DFT results

r2SCAN's bands fitted to HSE06's (with spin-orbit coupling) predicts that Cu2CdGeTe2S2 in C2, No. 5 (temperature: 600, bands: hse06, carriers: holes, doping: 19) has a HSE06+SOC band gap of the bands used of 1.02 eV.
r2SCAN's bands fitted to HSE06's (with spin-orbit coupling) predicts that the sodium lead lanthanum selenide NaPb2LaSe4 in Imma, No. 74 (temperature: 600, bands: hse06, carriers: holes, doping: 19) has a HSE06+SOC band gap of the bands used of 1.09 eV.